Simulation summary

## CuRu2(P2O7)2 [P-1]
r²SCAN results
EFG tensor eigenvalue V_zz for Cu: -4.27 ×10²¹ V/m²
η_Q(Cu): 0.19
Cu quadrupolar coupling constant C_Q (absolute value): 22.7 MHz
highest Cu NQR frequency: 11.4 MHz

## spherocobaltite (CoCO3)
r2SCAN+U results
EFG tensor eigenvalue V_zz for Co: 10.0 ×10²¹ V/m²
η_Q(Co): 0.00
Co quadrupolar coupling constant C_Q (absolute value): 102 MHz
highest Co NQR frequency: 21.8 MHz
EFG tensor eigenvalue V_zz for C: 3.02 ×10²¹ V/m²
η_Q(C): 0.00

## Mg14GaSi [Amm2]
r²SCAN results
EFG tensor eigenvalue V_zz for Ga: 5.67 ×10²¹ V/m²
η_Q(Ga): 0.29
Ga quadrupolar coupling constant C_Q (absolute value): 23.5 MHz
highest Ga NQR frequency: 11.9 MHz
EFG tensor eigenvalue V_zz for Si: 0.95 ×10²¹ V/m²
η_Q(Si): 0.01

## CaCu2 [C2/m]
r²SCAN results
EFG tensor eigenvalue V_zz for Ca: -2.14 ×10²¹ V/m²
η_Q(Ca): 0.71
Ca quadrupolar coupling constant C_Q (absolute value): 2.11 MHz
highest Ca NQR frequency: 0.428 MHz

## SrAg2MnV2O8 [C2/c]
r2SCAN+U results
EFG tensor eigenvalue V_zz for Ag: -9.67 ×10²¹ V/m²
η_Q(Ag): 0.07
EFG tensor eigenvalue V_zz for Sr: 4.33 ×10²¹ V/m²
η_Q(Sr): 0.58
Sr quadrupolar coupling constant C_Q (absolute value): 32.0 MHz
highest Sr NQR frequency: 5.18 MHz

## Sc2RhCuGa4 [Amm2]
r²SCAN results
EFG tensor eigenvalue V_zz for Rh: 4.30 ×10²¹ V/m²
η_Q(Rh): 0.23
EFG tensor eigenvalue V_zz for Cu: 2.72 ×10²¹ V/m²
η_Q(Cu): 0.25
Cu quadrupolar coupling constant C_Q (absolute value): 14.5 MHz
highest Cu NQR frequency: 7.30 MHz

## BaSiH6 [R-3m]
r²SCAN results
EFG tensor eigenvalue V_zz for Ba: -1.32 ×10²¹ V/m²
η_Q(Ba): 0.00
Ba quadrupolar coupling constant C_Q (absolute value): 7.55 MHz
highest Ba NQR frequency: 3.77 MHz
EFG tensor eigenvalue V_zz for Si: -1.12 ×10²¹ V/m²
η_Q(Si): 0.00

## BaAu2SnTe4 [I222]
r2SCAN+rVV10 results
EFG tensor eigenvalue V_zz for Te: -42.5 ×10²¹ V/m²
η_Q(Te): 0.90

## TeOF2 [Pnna]
r2SCAN+rVV10 results
EFG tensor eigenvalue V_zz for F: 11.5 ×10²¹ V/m²
η_Q(F): 0.26

## Co2NbIn [P4/mmm]
r²SCAN results
EFG tensor eigenvalue V_zz for Co: -3.65 ×10²¹ V/m²
η_Q(Co): 0.00
Co quadrupolar coupling constant C_Q (absolute value): 37.1 MHz
highest Co NQR frequency: 7.95 MHz
EFG tensor eigenvalue V_zz for Nb: 5.38 ×10²¹ V/m²
η_Q(Nb): 0.00

## La2Ir3AuGa4 [P-4m2]
r²SCAN results
EFG tensor eigenvalue V_zz for La: 5.89 ×10²¹ V/m²
η_Q(La): 0.44
La quadrupolar coupling constant C_Q (absolute value): 29.3 MHz
highest La NQR frequency: 6.16 MHz

## Cs3BiSc2Te6 [C2/m]
r2SCAN+rVV10 results
EFG tensor eigenvalue V_zz for Bi: -8.45 ×10²¹ V/m²
η_Q(Bi): 0.11
Bi quadrupolar coupling constant C_Q (absolute value): 86.3 MHz
highest Bi NQR frequency: 14.4 MHz
EFG tensor eigenvalue V_zz for Sc: 0.30 ×10²¹ V/m²
η_Q(Sc): 0.28

## Tl2ZrW3O12 [C2]
r²SCAN results
EFG tensor eigenvalue V_zz for Tl: 12.2 ×10²¹ V/m²
η_Q(Tl): 0.92
EFG tensor eigenvalue V_zz for Zr: -2.79 ×10²¹ V/m²
η_Q(Zr): 0.64
Zr quadrupolar coupling constant C_Q (absolute value): 11.9 MHz
highest Zr NQR frequency: 3.33 MHz

## Ba3YIrO6 [R-3c]
r²SCAN results
EFG tensor eigenvalue V_zz for O: 8.53 ×10²¹ V/m²
η_Q(O): 0.07
O quadrupolar coupling constant C_Q (absolute value): 5.28 MHz
highest O NQR frequency: 1.58 MHz

## Sr2AcBiO6 [P21/c]
r²SCAN results
EFG tensor eigenvalue V_zz for Sr: -6.37 ×10²¹ V/m²
η_Q(Sr): 0.54
Sr quadrupolar coupling constant C_Q (absolute value): 47.0 MHz
highest Sr NQR frequency: 7.64 MHz
EFG tensor eigenvalue V_zz for Bi: 5.34 ×10²¹ V/m²
η_Q(Bi): 0.94

## YMgSn3 [Pbcm]
r²SCAN results
EFG tensor eigenvalue V_zz for Y: 1.12 ×10²¹ V/m²
η_Q(Y): 0.48
EFG tensor eigenvalue V_zz for Mg: 0.91 ×10²¹ V/m²
η_Q(Mg): 0.26
Mg quadrupolar coupling constant C_Q (absolute value): 4.38 MHz
highest Mg NQR frequency: 1.30 MHz

## LaBS3O12 [C2/c]
r²SCAN results
EFG tensor eigenvalue V_zz for La: 12.0 ×10²¹ V/m²
η_Q(La): 0.73
La quadrupolar coupling constant C_Q (absolute value): 59.8 MHz
highest La NQR frequency: 12.1 MHz
EFG tensor eigenvalue V_zz for B: 0.48 ×10²¹ V/m²
η_Q(B): 0.62

## Nb2RhPd [P4/mmm]
r²SCAN results
EFG tensor eigenvalue V_zz for Pd: -1.49 ×10²¹ V/m²
η_Q(Pd): 0.00
Pd quadrupolar coupling constant C_Q (absolute value): 23.7 MHz
highest Pd NQR frequency: 7.11 MHz

## Ho2InGe2 [P4/mbm]
r²SCAN results
EFG tensor eigenvalue V_zz for In: -7.49 ×10²¹ V/m²
η_Q(In): 0.00
In quadrupolar coupling constant C_Q (absolute value): 140 MHz
highest In NQR frequency: 23.3 MHz
EFG tensor eigenvalue V_zz for Ge: -11.4 ×10²¹ V/m²
η_Q(Ge): 0.16

## Sc8Ag2Al [C2/m]
r²SCAN results
EFG tensor eigenvalue V_zz for Ag: 1.50 ×10²¹ V/m²
η_Q(Ag): 0.22
EFG tensor eigenvalue V_zz for Al: -0.89 ×10²¹ V/m²
η_Q(Al): 0.14
Al quadrupolar coupling constant C_Q (absolute value): 3.16 MHz
highest Al NQR frequency: 0.945 MHz

## PdPt7Si2 [I4/mmm]
r²SCAN results
EFG tensor eigenvalue V_zz for Pd: -1.97 ×10²¹ V/m²
η_Q(Pd): 0.00
Pd quadrupolar coupling constant C_Q (absolute value): 31.5 MHz
highest Pd NQR frequency: 9.45 MHz
η_Q(Si): 0.00

## TiNb5Co6 [Immm]
r²SCAN results
EFG tensor eigenvalue V_zz for Ti: 0.26 ×10²¹ V/m²
η_Q(Ti): 0.98
Ti quadrupolar coupling constant C_Q (absolute value): 1.54 MHz
highest Ti NQR frequency: 0.297 MHz

## KNa2BiI6 [C2]
r2SCAN+rVV10 results
EFG tensor eigenvalue V_zz for K: 0.68 ×10²¹ V/m²
η_Q(K): 0.06
K quadrupolar coupling constant C_Q (absolute value): 0.986 MHz
highest K NQR frequency: 0.493 MHz
EFG tensor eigenvalue V_zz for Bi: -6.11 ×10²¹ V/m²
η_Q(Bi): 0.08

## HgZn(SeCN)4 [I-4]
r²SCAN results
EFG tensor eigenvalue V_zz for Zn: 0.123 ×10²¹ V/m²
η_Q(Zn): 0.00
Zn quadrupolar coupling constant C_Q (absolute value): 0.363 MHz
highest Zn NQR frequency: 0.109 MHz
η_Q(C): 0.01